DFT results

- SrAu₂PdGe (Imm2): PBEsol volume 20.4 Å³/atom